Simulation summary

According to TPSSh, BaBiBrSr in R-3m has a unit cell volume (hexagonal axes) of 1019 Å³ and a number of formula units Z of 6.
According to Stillinger-Weber (force field), ordered Cd0.25Zn0.75S in Amm2 has a unit cell volume of 337.3 Å³, a number of atoms in the cell of 16 and a volume per atom of 21.08 Å³.
According to LAK, Ag in Fm-3m has a unit cell volume of 77.35 Å³ and a number of atoms in the cell of 4.
At the r2SCAN+rVV10 level, AsP in P2/m shows a unit cell volume of 87.84 Å³ and a number of formula units Z of 2.
According to DFT-PBEsol, Li2InGaSe2Te2 in Fmm2 has a unit cell volume of 870.1 Å³ and a number of formula units Z of 4.
According to DFT-PBE, AlO2Rb in Pna21 has a unit cell volume (16 atoms) of 257.9 Å³.
At the DFT-r2SCAN level, Bi2FeY6 in P-62m shows a unit cell volume of 255.8 Å³ and a number of atoms in the cell of 9.
According to DFT-PBEsol, Pt2Te in P63/mmc has a unit cell volume of 114.9 Å³, a number of atoms in the cell of 6 and a volume per atom of 19.16 Å³.
According to MACE-MPA-0 (machine-learned potential), CMoW in Pca21 has a unit cell volume of 150.9 Å³ and a number of atoms in the cell of 12.
According to DFT-PBEsol, double perovskite Ba2MgWO6 in Fm-3m has a unit cell volume (40 atoms) of 525.6 Å³ and a volume per atom of 13.14 Å³.
At the DFT-r2SCAN level, Ca2PtSn in P4/mmm shows a unit cell volume of 97.70 Å³ and a number of formula units Z of 1.
At the DFT (LDA) level, As4CsLaNi4 in C2/m shows a unit cell volume of 368.5 Å³ and a number of formula units Z of 2.
At the DFT-r2SCAN level, ordered Hf2.5Zr0.5C in C2/m shows a unit cell volume of 294.7 Å³ and a number of atoms in the cell of 16.
At the r2SCAN+U level, BiCrIrO6 in P312 shows a unit cell volume of 111.6 Å³ and a number of atoms in the cell of 9.
According to DFT-PBE, hcp Hf in P63/mmc has a unit cell volume of 45.22 Å³ and a number of atoms in the cell of 2.
According to revPBE, RuCo in R-3m has a unit cell volume (hexagonal axes) of 76.19 Å³ and a number of atoms in the cell of 6.
According to DFT-PBEsol, GaPdZr2 in P4/mmm has a unit cell volume of 71.35 Å³, a number of formula units Z of 1 and a volume per atom of 17.84 Å³.
According to DFT-r2SCAN, Eu2LuBe2Si4 in Amm2 has a unit cell volume (Z = 2) of 336.6 Å³.
At the DFT (LDA) level, F2K4Se2Sr in P4/mmm shows a unit cell volume (9 atoms) of 290.4 Å³.
At the r2SCAN+rVV10 level, AlMn3Zn2 in Cmmm shows a unit cell volume of 162.6 Å³, a number of atoms in the cell of 12 and a volume per atom of 13.55 Å³.
At the vdW-DF-cx level, BiO6PdSb in P312 shows a unit cell volume of 119.0 Å³, a number of atoms in the cell of 9 and a volume per atom of 13.22 Å³.
At the DFT-PBE level, CV2 in P-3m1 shows a unit cell volume of 32.74 Å³ and a number of formula units Z of 1.
At the DFT (LDA) level, ordered In0.5Ga0.5Se in P4/ncc (remark: doubtful) shows a unit cell volume of 388.4 Å³, a number of atoms in the cell of 16 and a volume per atom of 24.27 Å³.
According to DFT-r2SCAN, YCu4Ga in Cmmm has a unit cell volume (12 atoms) of 180.2 Å³ and a volume per atom of 15.01 Å³.